Simulation summary

We ran HSEsol on C3 Si2 Ta1 in P3m1, trigonal and found that its cell volume V (Z = 1) is 68.59 Å³. When C12H4I4O2S4 in P-1, triclinic is calculated with r2SCAN+D3(BJ), the cell volume (Z = 1) is 438.4 Å³. We ran HSE06 on As2 O2 Te1 in I4/mmm, tetragonal and found that its unit cell volume (10 atoms) is 155.4 Å³. We ran PBE on Ta3RuB4 in Immm and found that its unit cell volume (Z = 2) is 187.2 Å³. When Au4 Mg1 Ti1 in Cmmm, orthorhombic is calculated with PET-OMAD-S (machine-learned potential), the cell volume is 199.9 Å³ and the number of formula units Z is 2. We ran r2SCAN on Ge1 H2 K2 in P-1, triclinic and found that its unit cell volume is 299.0 Å³, its number of formula units Z is 2 and its volume per atom is 29.90 Å³. We ran PET-MAD-S 1.6 (machine-learned potential) on N2 W1 in Fd-3m, cubic and found that its cell volume V is 618.6 Å³ and its number of formula units Z is 8. We ran PBEsol on Co2 Ge1 Si2 V1 in P4/mmm, tetragonal and found that its unit-cell volume is 70.02 Å³ and its number of formula units Z is 1. We ran PBEsol on Re6 Si1 Ta4 V1 in Amm2, orthorhombic and found that its unit cell volume (Z = 2) is 364.0 Å³. When TiTaN2 in P-6m2 is calculated with r2SCAN, the unit cell volume is 40.26 Å³ and the number of formula units Z is 1. When O4 Ta1 V1 in I-4m2, tetragonal is calculated with PBEsol, the volume of the unit cell is 144.8 Å³ and the number of formula units Z is 2. When SrHfGeO5 in C2/c is calculated with PBE0, the cell volume (32 atoms) is 449.6 Å³. When As1 Ga5 N4 in R3m, rhombohedral is calculated with PBEsol, the unit cell volume (hexagonal axes) is 395.1 Å³ and the number of formula units Z is 3. We ran LDA on 15R-ZnS in R3m and found that its cell volume V (hexagonal axes) is 556.7 Å³, its number of atoms in the cell is 30 and its volume per atom is 18.56 Å³. We ran r2SCAN on C15 LaOs2 in Fd-3m and found that its cell volume V (Z = 8) is 460.6 Å³ and its volume per atom is 19.19 Å³. When Mo1 O3 in P4/nmm, tetragonal is calculated with PET-OMAD-S (machine-learned potential), the volume of the conventional unit cell (8 atoms) is 112.6 Å³. When Sr32RhSn16 in I4mm is calculated with r2SCAN, the unit cell volume (Z = 2) is 4129 Å³. When Cs2 K1 P1 in Fm-3m, cubic is calculated with optPBE-vdW, the unit-cell volume (16 atoms) is 633.1 Å³. We ran r2SCAN on Ba2 Na3 Se8 V2 in P1, triclinic and found that its unit-cell volume (15 atoms) is 442.7 Å³. When MgLaGa4 in F-43m is calculated with MACE-MPA-0 (machine-learned potential), the unit cell volume is 502.2 Å³, the number of atoms in the cell is 24 and the volume per atom is 20.92 Å³. When Ag1 Ca1 Pb2 in P4/nmm, tetragonal is calculated with LDA, the volume of the unit cell is 199.1 Å³ and the number of formula units Z is 2. We ran r2SCAN on N8 Sc3 Ti4 W1 in Cm, monoclinic and found that its volume of the conventional unit cell (32 atoms) is 324.8 Å³ and its volume per atom is 10.15 Å³. We ran r2SCAN+rVV10 on H4 Na1 O8 Si2 Y1 in C2, monoclinic and found that its unit-cell volume (32 atoms) is 298.9 Å³. We ran PBE on C1 Ge1 Si2 in P3m1, trigonal and found that its cell volume is 62.22 Å³ and its number of formula units Z is 1. We ran PBEsol on Cu2 Pb1 S4 Zn1 in Ama2, orthorhombic and found that its cell volume (Z = 4) is 638.6 Å³. We ran rigid-ion Morse (force field) on ordered MgZnSi0.5Ge0.5O4 in Imm2, orthorhombic and found that its volume of the unit cell (28 atoms) is 276.8 Å³ and its volume per atom is 9.885 Å³. When gray tin (Sn) is calculated with PET-OMAD-S (machine-learned potential), the unit cell volume (8 atoms) is 278.3 Å³ and the volume per atom is 34.79 Å³. When Mn2PI in P-6m2 is calculated with PBE (remark: not the ground state), the unit cell volume is 80.13 Å³ and the number of atoms in the cell is 4. We ran PBEsol on zinc blende Si0.5Ge0.5 and found that its unit cell volume is 175.5 Å³ and its number of atoms in the cell is 8. We ran rVV10 on Sb2 Sn2 Te5 in P-3m1, trigonal and found that its cell volume V is 305.9 Å³ and its number of formula units Z is 1. When ordered Sn0.5Ge0.5 in R-3m, rhombohedral is calculated with PBEsol, the conventional cell volume (hexagonal axes, 12 atoms) is 345.3 Å³. When Al1 In2 N5 Y2 in R-3m, rhombohedral is calculated with HSE06, the unit cell volume (hexagonal axes) is 372.5 Å³, the number of atoms in the cell is 30 and the volume per atom is 12.42 Å³.